Simulation summary

Q: What does r2SCAN give for HfZrS [P3m1]?
A: The mean Hf Bader volume is 20.4 Å³, the mean Zr Bader volume is 18.7 Å³ and the mean S Bader volume is 20.4 Å³.

Q: What does HSE06 with spin–orbit coupling give for p-type carriers in Pb2AuI7 [P-1, no. 2]?
A: The thermoelectric power at room temperature and a carrier density of 1e+18 cm⁻³ is 605 uV/K, the thermoelectric power at room temperature and a carrier density of 1e+19 cm⁻³ is 407 uV/K, the thermoelectric power at room temperature and a carrier density of 1e+20 cm⁻³ is 215 uV/K and the thermoelectric power at room temperature and a carrier density of 1e+21 cm⁻³ is 79 uV/K.

Q: What does r2SCAN fit to orders give for La2AcMnPO3Te [P4/nmm, no. 129] (transition: Néel)?
A: The mean-field Néel temperature T_N from energy mapping is 1520 K, the Weiss constant from a fit to ordered spin states is -2760 K, the spin-wave bandwidth from exchange constants fitted to magnetic orderings is 178 meV and the magnon velocity vm by energy-mapping analysis is 51.4 km/s.

Task: estimate the r2SCAN result for La2B3C2 [Cmmm].
Answer: wavelength of the dip in reflectivity 570 nm and reflectance at the dip 37 %